{"compound": "rhombohedral Bi", "space_group": "R-3m", "method": "GGA-PBEsol", "unit cell volume (hexagonal axes, 6 atoms) [Å³]": 206.5}
{"compound": "Y3Mo(PO4)4", "space_group": "P1", "method": "r²SCAN", "volume of the unit cell [Å³]": 273.1, "number of formula units Z": 1}
{"compound": "tetragonal FeMgY₂C", "space_group": "P4/mmm", "method": "r²SCAN", "volume of the conventional unit cell (5 atoms) [Å³]": 97.40}
{"compound": "tetragonal Al₂CuIr₄Mn", "space_group": "P4/mmm", "method": "r²SCAN", "unit cell volume [Å³]": 107.5, "number of formula units Z": 1, "volume per atom [Å³]": 13.43}
{"compound": "orthorhombic Sn₄Fe₂RuIrSr₂", "space_group": "C222", "method": "HSE06", "remark": "doubtful", "unit-cell volume [Å³]": 453.9, "number of formula units Z": 2}
{"compound": "tetragonal AlSc₂InN₄", "space_group": "P-4m2", "method": "GGA-PBE", "volume of the unit cell (8 atoms) [Å³]": 111.3}
{"compound": "α-Zr", "space_group": "P63/mmc", "method": "r²SCAN", "conventional cell volume [Å³]": 47.03, "number of atoms in the cell": 2}
{"compound": "hexagonal RbBC", "space_group": "P6₃/mmc", "method": "LAK", "volume of the unit cell [Å³]": 79.05, "number of atoms in the cell": 6}
{"compound": "rhombohedral GaAl₃S₃Se₃", "space_group": "R3", "method": "SevenNet-l3i5 (machine-learned potential)", "unit-cell volume (hexagonal axes, 30 atoms) [Å³]": 587.6}
{"compound": "MnPdPtO6", "space_group": "P-31c", "method": "rev-vdW-DF2", "unit cell volume [Å³]": 203.9, "number of atoms in the cell": 18, "volume per atom [Å³]": 11.33}
{"compound": "tetragonal Cd₂CaSrO₄", "space_group": "I4/mmm", "method": "PET-OMat-S (machine-learned potential)", "unit-cell volume (16 atoms) [Å³]": 250.2, "volume per atom [Å³]": 15.64}
{"compound": "Na3Th2NpN6", "space_group": "C2/m", "method": "r²SCAN", "conventional cell volume (24 atoms) [Å³]": 382.6}
{"compound": "Ca3Cu2FeN4", "space_group": "P-4m2", "method": "r²SCAN", "unit cell volume (10 atoms) [Å³]": 140.2}
{"compound": "Ti6Al2N", "space_group": "P-3m1", "method": "vdW-DF2", "volume of the conventional unit cell [Å³]": 141.9, "number of atoms in the cell": 9}
{"compound": "monoclinic NiPO₄", "space_group": "C2/c", "method": "r2SCAN+rVV10", "cell volume [Å³]": 234.7, "number of atoms in the cell": 24, "volume per atom [Å³]": 9.780}
{"compound": "monoclinic Cd₂OF₂", "space_group": "C2/c", "method": "rev-vdW-DF2", "unit-cell volume (Z = 4) [Å³]": 298.8, "volume per atom [Å³]": 14.94}
{"compound": "tetragonal ZnMgCl₄", "space_group": "I-4", "method": "PET-MAD-S 1.6 (machine-learned potential)", "cell volume [Å³]": 332.2, "number of formula units Z": 2}
{"compound": "tetragonal W₃Nb₂V", "space_group": "P4/mmm", "method": "HISS", "unit cell volume (Z = 1) [Å³]": 95.30}
{"compound": "orthorhombic PbCdK₂", "space_group": "Cmcm", "method": "r²SCAN", "unit cell volume (16 atoms) [Å³]": 620.2}
{"compound": "SnGeO4", "space_group": "Cmmm", "method": "GGA-PBEsol", "volume of the unit cell [Å³]": 129.5, "number of formula units Z": 2, "volume per atom [Å³]": 10.79}
{"compound": "monoclinic TaRb₂Br₄F₂", "space_group": "C2/m", "method": "r2SCAN+rVV10", "unit cell volume [Å³]": 515.7, "number of atoms in the cell": 18}
{"compound": "tetragonal Mg₂SeS", "space_group": "P-4m2", "method": "GGA-PBEsol", "unit-cell volume [Å³]": 97.11, "number of formula units Z": 1}
{"compound": "tetragonal Ga₅NiMg", "space_group": "P4/mmm", "method": "r²SCAN", "unit cell volume [Å³]": 113.7, "number of formula units Z": 1}
{"compound": "tetragonal GaMnNi₂", "space_group": "I4/mmm", "method": "GGA-PBEsol", "cell volume [Å³]": 93.03, "number of atoms in the cell": 8}